Simulation summary

formula  space group  system  theory  remark  result
cubic CaS(100) on cubic SiGe(110)  -  -  r2SCAN+rVV10  -  W$_{sep}$ 0.493 J/m2; smallest cross-interface atomic separation 2.29 Å; potential step due to the interface dipole -2.03 eV
RbCdCl$_3$  P6$_3$/mmc, No. 194  ε$_{biax}$ = +1.5% in the (10$\bar{1}$0) plane, all other strains zero  r2SCAN  -  calculated E$_g$ (direct) 4.194 eV
Ca$_2$VO$_4$Cl  Pbcm, No. 57  S at the Cl position (S$_\text{Cl}$)  HSE06  -  (0/-) thermodynamic transition level above the valence band edge 2.79 eV; (0/-) thermodynamic transition level below the conduction band edge 2.14 eV
Gd$_2$CoAl$_4$Ge$_2$  I4/mmm, No. 139  -  r2SCAN  -  net magnetic moment μ 0.00 μB/atom
Y12Ni5Al  Immm  -  r2SCAN  -  ⟨q$_{Bader}$⟩(Y) 1.07 e; ⟨q$_{Bader}$⟩(Ni) -2.07 e; ⟨q$_{Bader}$⟩(Al) -2.48 e
FeCuNi5  Imm2  -  r2SCAN  -  DOS within ~0.2 eV of E$_F$ 0.946 states/eV per atom; near-E$_F$ spin polarization -66.82 %; highest spin magnetic moment among all atomic sites 2.965 μB
BaV$_2$O$_2$F$_8$  P$\bar{1}$, No. 2  at a temperature of 300 K  r2SCAN+rVV10  -  lattice heat conductivity 1.6 W/mK; lattice contribution to thermal conductivity in the isotopically pure limit 1.6 W/mK; κ$_{ph}$ with boundary scattering for 100 nm grains 1.4 W/mK; lattice thermal diffusivity 0.63 mm²/s; isochoric heat capacity per unit volume 2.51 MJ/(m³ K); heat-capacity-weighted phonon–phonon linewidth in per cent of frequency 3.2
ordered Hg$_{0.5}$Zn$_{0.5}$S  Pmn2$_1$, No. 31  -  r2SCAN  signs depend on the cell's orientation  frequency-doubling coefficient d$_{33}$ -34.7 pm/V; frequency-doubling coefficient d$_{31}$ 13.6 pm/V; frequency-doubling coefficient d$_{32}$ 12.2 pm/V
Ti$_5$MoSn$_2$  I4/mmm, No. 139  -  r2SCAN  -  partial DOS of Ti 3d states at E$_F$ per eV and Ti atom 1.07; partial DOS of Mo 4d states at E$_F$ per eV and Mo atom 0.27; partial DOS of Sn 5s states at E$_F$ per eV and Sn atom 0.011; partial DOS of Sn 5p states at E$_F$ per eV and Sn atom 0.16
AgNiF$_3$  R$\bar{3}$c, No. 167  -  r2SCAN+U  without LO-TO splitting  highest optical phonon frequency at Γ 520 cm⁻¹
GeTa$_2$O$_6$  Cc, No. 9  Ta self-interstitial (Ta$_\text{i}$)  r2SCAN with HSE06 band edges  further charges may be stable  zero-phonon line energy E$_{ZPL}$ for capture of a hole by the defect with charge +3 1.90 eV; E$_{rel}$ (h⁺ capture at q = +3) 1.00 eV; average phonon energy for hole capture in charge state +3 61 meV; luminescence band maximum for radiative capture of a hole by the defect with charge +3 0.89 eV; emission FWHM at 300 K for hole capture in charge state +3 0.64 eV
W$_2$GaC  P6$_3$/mmc, No. 194  pressurized to 3 GPa  HSE06  -  DOS within ~0.2 eV of E$_F$ 0.410 states/eV per atom
WNi4Ru  Cmmm  -  r2SCAN  -  ε$_2$^inter(3 eV) 23; ε$_2$^inter(5 eV) 8.0
Zn2Si2AsP3  C2  Cr on Zn's site  HSE06  -  (+/0) thermodynamic transition level above the valence band edge 0.26 eV; (+/0) thermodynamic transition level below the conduction band edge 1.64 eV; (0/-) thermodynamic transition level above the valence band edge 1.39 eV; (0/-) thermodynamic transition level below the conduction band edge 0.51 eV
Y$_6$AgIn$_5$  Cmmm, No. 65  -  r2SCAN  -  stiffness matrix element C$_{11}$ 118 GPa; stiffness matrix element C$_{12}$ 19.4 GPa; stiffness matrix element C$_{13}$ 55.9 GPa; stiffness matrix element C$_{22}$ 117 GPa; stiffness matrix element C$_{23}$ 54.3 GPa; stiffness matrix element C$_{33}$ 83.1 GPa
BaCu2SiS4  I222  -  r2SCAN  -  ⟨q$_{Bader}$⟩(Ba) 1.54 e; ⟨q$_{Bader}$⟩(Cu) 0.43 e; ⟨q$_{Bader}$⟩(Si) 2.67 e; ⟨q$_{Bader}$⟩(S) -1.27 e
trigonal PtSe$_2$(0001) on orthorhombic PtSi(011)  -  -  r2SCAN+rVV10  -  W$_{sep}$ 0.792 J/m2; smallest cross-interface atomic separation 2.39 Å; interfacial contact potential -0.107 eV
SrLa$_2$CoO$_6$  Pna2$_1$, No. 33  -  r2SCAN+U  the magnetic order is undecided  largest atomic magnetic moment 2.99 μB; μ$_{0M}$ 0.36 T; energy of the lowest non-ferromagnetic order relative to the ferromagnetic state 0.0 meV per magnetic atom
Cu$_2$InAlS$_4$  I$\bar{4}$2m, No. 121  interstitial H (H$_\text{i}$)  HSE06  -  (+/-) thermodynamic transition level above the valence band edge 1.18 eV; (+/-) thermodynamic transition level below the conduction band edge 0.58 eV
ZnGa2Te2S2  C2  -  r2SCAN+rVV10  -  shear modulus 25.8 GPa; Young's modulus 65.0 GPa; Poisson's ratio σ 0.26; mass density 4.89 g/cm3; bulk modulus B 44.3 GPa; universal anisotropy index (5G_V/G$_R$ + K$_V$/K$_R$ − 6) 0.99
Ti2NbMo3  C2  Hf substituting for Mo (next to 6 Mo, 4 Nb and 4 Ti), 1 in 12  LDA  -  DOS within ~0.4 eV of E$_F$ 1.046 states/eV per atom
VFe$_4$Rh  Cmmm, No. 65  -  r2SCAN  -  ρλ along the worst axis 11.9 ×10⁻¹⁶ Ω m²; spin polarization of the current 15 %
YB$_6$  Pm$\bar{3}$m, No. 221  -  LAK  -  V/N 9.8 Å^3/atom
Li2Y14IrO14I18Cl  P-1  Ca on Y's site  the study of a defect (r2SCAN, along one configuration coordinate)  -  width of the acceptor-related luminescence band at room temperature 0.32 eV; Huang-Rhys factor of the defect 16.4
ordered Mo$_{0.75}$W$_{0.25}$N  P$\bar{6}$m2, No. 187  uniaxially strained by +1.6% along [11$\bar{2}$0], zero transverse strain  r2SCAN  -  frequency of the lowest Γ-point optical mode (negative values denote imaginary frequencies) 110.5 cm⁻¹
CeSH  P6$_3$/mmc, No. 194  -  r2SCAN  -  calculated bandgap 0.00 eV
SmEr$_3$S$_6$  P2$_1$/m, No. 11  -  r2SCAN  -  maximum phonon wavenumber 358 cm⁻¹; highest Γ-point LO phonon wavenumber 358 cm⁻¹; DOS-weighted average phonon frequency ω$_{av}$ 186 cm⁻¹; Debye characteristic temperature from the first moment of the phonon spectrum 357 K; width of the largest phonon bandgap 11 cm⁻¹; zero-point energy 34.6 meV per atom
TlV$_2$S$_4$  Imm2, No. 44  -  r2SCAN shifted to the HSE06 gap  -  n$_a$(589 nm) 3.61; refractive index n$_b$ at 589 nm 3.41; c-axis refractive index at 589 nm 2.93
CoFeO(PO4)  Pnma  -  r2SCAN+U  -  ⟨q$_{Bader}$⟩(Co) 1.45 e; ⟨q$_{Bader}$⟩(Fe) 1.98 e; ⟨q$_{Bader}$⟩(P) 3.90 e; ⟨q$_{Bader}$⟩(O) -1.46 e
Nb$_2$Co$_2$GaSb  I$\bar{4}$2d, No. 122  -  r2SCAN + SOC  The undoped crystal's own electrons and holes change the coefficient by 10 μV/K or more up to 10¹⁹ per cm³ at 900 K, and the second set's often at heavier doping and lower temperature too. Those values hang on the gap, and on giving electrons and holes the same relaxation time. HSE06 gives these bands a gap of 1.22 eV  undoped a-axis Seebeck coefficient at 600 K 61 μV/K; undoped a-axis Seebeck coefficient at 900 K -65 μV/K; undoped thermopower at 600 K with ∇T along c -122 μV/K; undoped thermopower at 900 K with ∇T along c -102 μV/K
Sr$_3$Pt$_3$Al  Cmcm, No. 63  -  r2SCAN  -  electric field gradient V$_{zz}$ at Al 4.06 ×10²¹ V/m²; EFG asymmetry parameter η at the Al site 0.36; Al quadrupolar coupling constant C$_Q$ (absolute value) 14.4 MHz; highest Al NQR frequency 4.22 MHz
Sc3ZrPd2  P4/mmm  (101) surface, 12.6 Å film  PET-OMat-S (machine-learned potential)  -  specific surface energy 1.36 J/m2